HSE gives ordered PdNiSn0.25Ge0.75 in Fmm2 a unit-cell volume (48 atoms) of 672.4 Å³ and a volume per atom of 14.01 Å³.

r²SCAN predicts that LiSr2Ga7 in P-4m2 has a unit-cell volume of 208.5 Å³ and a number of formula units Z of 1.

GGA-PBE predicts that NbWS4 in Cmmm has a unit-cell volume (Z = 2) of 234.0 Å³.

WC gives Pd3CuO in Pm-3m a unit-cell volume of 68.15 Å³ and a number of formula units Z of 1.

rev-vdW-DF2 gives GeC in P-6m2 a unit-cell volume of 63.25 Å³ and a number of atoms in the cell of 4.

r²SCAN predicts that MnIr2 in Pnma has a unit-cell volume (12 atoms) of 166.0 Å³.

r²SCAN+U+rVV10 gives Rb2NiCl5 in I4mm a unit-cell volume (16 atoms) of 453.8 Å³.

r²SCAN+D3(BJ)-ATM predicts that Ca2ScWO6 in C2/m has a unit-cell volume of 241.1 Å³ and a number of formula units Z of 2.

GGA-PBEsol predicts that BaZnGa2Mg in I-4m2 has a unit-cell volume (10 atoms) of 229.8 Å³.

MACE-MPA-0 (machine-learned potential) predicts that CuMnP in P4/nmm has a unit-cell volume of 69.61 Å³ and a number of formula units Z of 2.

TPSS predicts that Cd2HgS2Se in P3m1 has a unit-cell volume (Z = 1) of 165.8 Å³.

r²SCAN predicts that LaCu2Al in P63/mmc has a unit-cell volume (Z = 2) of 159.0 Å³.

r²SCAN+rVV10 predicts that Sr2Sb3 in P21/c has a unit-cell volume (40 atoms) of 1324 Å³.

HSE gives hexagonal CsAlF4 a unit-cell volume of 296.3 Å³ and a number of atoms in the cell of 18.

GFN1-xTB (tight binding) predicts that PbGe4C5 in R3m has a unit-cell volume (hexagonal axes, Z = 3) of 398.0 Å³.

GGA-PBE predicts that spinel ZnCr2Se4 has a unit-cell volume of 1187 Å³ and a number of formula units Z of 8.

revTPSS gives Ti3SiN in Cmcm a unit-cell volume (Z = 4) of 258.0 Å³.

r²SCAN gives 2H-LiNbSe2 in P63/mmc a unit-cell volume of 145.8 Å³ and a number of atoms in the cell of 8.

r²SCAN gives Mn6Co5Ge in Imm2 a unit-cell volume of 288.7 Å³ and a number of formula units Z of 2.

r²SCAN gives V2C in P-3m1 a unit-cell volume (3 atoms) of 32.46 Å³.

LDA predicts that Ti2CoSi in F-43m has a unit-cell volume (16 atoms) of 203.7 Å³.

r²SCAN-L gives NaHS in Cmcm a unit-cell volume of 195.6 Å³ and a number of atoms in the cell of 12.

HSE12 predicts that Ta4RhAu3 in I4/mmm has a unit-cell volume of 266.5 Å³ and a number of atoms in the cell of 16.

GGA-PBEsol gives GdTiO3 in P63/mmc a unit-cell volume of 128.5 Å³ and a number of atoms in the cell of 10.